Computed values

Formula, Symmetry, Functional, Result
double perovskite Sr2ZnWO6, P21/c, PBEsol, volume of the unit cell 247.8 Å³; number of formula units Z 2
BaPbF6, R-3, r²SCAN+D3(BJ), "unit cell volume (hexagonal axes, Z = 3) 353.5 Å³"
NaFeCrO5, C2/c, r²SCAN+U, conventional cell volume (Z = 4) 392.6 Å³
Y(ClO4)3, P63/m, r²SCAN, volume of the unit cell 433.3 Å³; number of formula units Z 2
IrHgS4, P2/m, PET-MAD-S 1.6 (machine-learned potential), unit cell volume (6 atoms) 118.8 Å³
Na2CdGe2Se6, Cc, r²SCAN, unit cell volume (Z = 4) 1231 Å³; volume per atom 27.97 Å³
Ir3Ge7-type Mo3Sb7, -, PBEsol, volume of the conventional unit cell 868.3 Å³; number of formula units Z 4
Au4SiSe4, Pban, r²SCAN+rVV10, volume of the conventional unit cell 482.8 Å³; number of atoms in the cell 18
Ta2SiB, P63/mmc, LDA, unit cell volume (8 atoms) 110.3 Å³; volume per atom 13.78 Å³
Zr4PtCu, Cmmm, PBEsol, volume of the unit cell (Z = 2) 229.6 Å³
W4Ni3, P6/mmm, PBEsol, volume of the conventional unit cell (7 atoms) 92.94 Å³
BaZnSi, P63/mmc, HSE06, volume of the conventional unit cell (6 atoms) 163.0 Å³
Cs6OTeS, P3m1, r²SCAN, volume of the conventional unit cell (9 atoms) 360.8 Å³; volume per atom 40.08 Å³
SiSn, I-4, MS2, cell volume (20 atoms) 532.0 Å³
Sr2CuZn4Si3, P-4m2, r²SCAN, cell volume 186.9 Å³; number of formula units Z 1
Sc2BiSe, R-3m, r²SCAN+rVV10, "unit cell volume (hexagonal axes, Z = 3) 279.0 Å³"
Ca2GaIn, Amm2, rev-vdW-DF2, unit cell volume 221.1 Å³; number of atoms in the cell 8; volume per atom 27.64 Å³
ZrGe, Pnma, r²SCAN, volume of the conventional unit cell (Z = 4) 150.5 Å³
Ag, -, PBEsol, unit-cell volume (4 atoms) 66.65 Å³
CdRh2, Fd-3m, HSE06, cell volume V 385.7 Å³; number of atoms in the cell 24
PtAu, Imma, RPBE, unit cell volume 275.6 Å³; number of formula units Z 8; volume per atom 17.23 Å³
Hf2RuN3, I4/mmm, PET-OMat-S (machine-learned potential), unit cell volume (12 atoms) 134.9 Å³
greenockite (CdS), -, r²SCAN+rVV10, cell volume V 100.2 Å³; number of formula units Z 2
MgPb4Se3Te2, Cm, PBE, volume of the conventional unit cell 612.9 Å³; number of atoms in the cell 20
C20H14I2N4O2, P-1, r²SCAN+rVV10, conventional cell volume (42 atoms) 484.7 Å³
V4CN, P-3m1, r²SCAN+SOC, conventional cell volume (6 atoms) 63.48 Å³
NbWSeS3, Pm, optB86b-vdW, volume of the conventional unit cell 115.3 Å³; number of formula units Z 1; volume per atom 19.22 Å³
cubic PbF2, -, SevenNet-0 (machine-learned potential), cell volume V (Z = 4) 216.1 Å³
Ba2LiMgAu4Zn4, C2/m, r²SCAN, volume of the conventional unit cell 533.6 Å³; number of atoms in the cell 24
AgZn2AlO4, I-42m, LDA, cell volume 187.2 Å³; number of formula units Z 2; volume per atom 11.70 Å³
VAl, Cm, BEEF-vdW, unit cell volume (Z = 6) 172.2 Å³; volume per atom 14.35 Å³
AlMo3O6, R32, r²SCAN, volume of the conventional unit cell (hexagonal axes) 636.0 Å³; number of atoms in the cell 60